hexagonal nickel monosilicide (No. 194) / PET-OMat-S (machine-learned potential) / volume of the unit cell: 61.11 Å³ / number of atoms in the cell: 4 / volume per atom: 15.28 Å³
orthorhombic C2 Cr4 La1 Lu3 Si4 (No. 38) / r2SCAN+rVV10 / volume of the unit cell (28 atoms): 445.2 Å³ / volume per atom: 15.90 Å³
rock-salt rubidium chloride / PBE+D4 / volume of the unit cell: 293.5 Å³ / number of formula units Z: 4
hexagonal Al1 Ga1 In2 Se6 (No. 187) / PBEsol / volume of the unit cell: 243.0 Å³ / number of formula units Z: 1 / volume per atom: 24.30 Å³
monoclinic C1 N3 Zr4 (No. 6) / HISS+SOC / volume of the unit cell (8 atoms): 109.6 Å³
tetragonal Al8 Mn4 Tm1 (No. 139) / PBE / volume of the unit cell: 389.0 Å³ / number of formula units Z: 2
BaMgNa2V2O8 (P-3) / PET-OMAD-S (machine-learned potential) / volume of the unit cell: 185.9 Å³ / number of atoms in the cell: 14
CaAgAs (P-62m) / revTPSS / volume of the unit cell: 189.6 Å³ / number of atoms in the cell: 9 / volume per atom: 21.06 Å³
rhombohedral I1 N1 Ni3 Sn2 (No. 160) / MACE-MPA-0 (machine-learned potential) / volume of the unit cell (hexagonal axes): 365.0 Å³ / number of atoms in the cell: 21
Mg3TaO4 (Cmmm) / MACE-MPA-0 (machine-learned potential) / volume of the unit cell: 162.0 Å³ / number of atoms in the cell: 16
Pt (Fm-3m) / r²SCAN / volume of the unit cell: 61.34 Å³ / number of atoms in the cell: 4
rhombohedral Ni1 Pt1 (No. 166) / SevenNet-l3i5 (machine-learned potential) / volume of the unit cell (hexagonal axes): 81.05 Å³ / number of formula units Z: 3
CaAg2Tl (Fm-3m) / r²SCAN / volume of the unit cell: 354.7 Å³ / number of atoms in the cell: 16
Ca6As2ICl2Br3 (Pmm2) / SevenNet-l3i5 (machine-learned potential) / volume of the unit cell: 423.6 Å³ / number of atoms in the cell: 14 / volume per atom: 30.26 Å³
trigonal Li2 Sb2 Th1 (No. 164) / r2SCAN+rVV10 / volume of the unit cell (5 atoms): 133.9 Å³ / volume per atom: 26.78 Å³
tetragonal Ga1 Ni2 Si3 (No. 115) / r²SCAN / volume of the unit cell: 79.80 Å³ / number of atoms in the cell: 6 / volume per atom: 13.30 Å³
Co3NiSi8 (Cmmm) / PET-OMAD-S (machine-learned potential) / volume of the unit cell: 301.5 Å³ / number of formula units Z: 2
BaPd2Ge (R-3m) / HSE06 / volume of the unit cell (hexagonal axes): 282.0 Å³ / number of formula units Z: 3
MnGe5Cl12 (C2/m) / r2SCAN+U+rVV10 / volume of the unit cell (36 atoms): 897.8 Å³ / volume per atom: 24.94 Å³
rhombohedral Co1 La2 O6 Zn1 (No. 148) / r2SCAN+U / volume of the unit cell (hexagonal axes, 30 atoms): 348.0 Å³ / volume per atom: 11.60 Å³
rhombohedral Hf1 Li2 Mo1 O6 (No. 146) / CHGNet 0.3.0 (machine-learned potential) / volume of the unit cell (hexagonal axes, 30 atoms): 355.2 Å³
orthorhombic Mg1 O6 Pb1 Ti2 (No. 25) / PBEsol / volume of the unit cell: 126.7 Å³ / number of formula units Z: 1 / volume per atom: 12.67 Å³
rhombohedral C1 Cr1 Hf1 Si1 (No. 160) / PET-OMat-S (machine-learned potential) / volume of the unit cell (hexagonal axes, Z = 3): 159.1 Å³ / volume per atom: 13.26 Å³
Sr6ZrO8 (Fm-3m) / MACE-MPA-0 (machine-learned potential) / volume of the unit cell (Z = 4): 1069 Å³ / volume per atom: 17.81 Å³
Cs2Pb(NO3)2Cl2 (I41/amd) / r²SCAN / volume of the unit cell: 1071 Å³ / number of formula units Z: 4 / volume per atom: 20.60 Å³
rhombohedral silver (No. 166) / SCC-DFTB (tight binding) / volume of the unit cell (hexagonal axes, 9 atoms): 173.5 Å³
PrFeSi (P4/nmm) / r²SCAN / volume of the unit cell (Z = 2): 120.2 Å³
trigonal Hf1 Se6 Sn1 Zr1 (No. 156) / PET-OMat-S (machine-learned potential) / volume of the unit cell: 229.4 Å³ / number of formula units Z: 1
NOI (C2/m) / r2SCAN+D4 / volume of the unit cell: 286.6 Å³ / number of formula units Z: 4
Li2Mn3V2Cl12 (C2/m) / PBE / volume of the unit cell (Z = 2): 797.2 Å³
orthorhombic gadolinium tungstate (No. 60) / r²SCAN / volume of the unit cell (68 atoms): 1485 Å³
trigonal Ga2 In1 O6 Sc1 (No. 164) / PET-MAD-S 1.6 (machine-learned potential) / volume of the unit cell (Z = 1): 112.5 Å³ / volume per atom: 11.25 Å³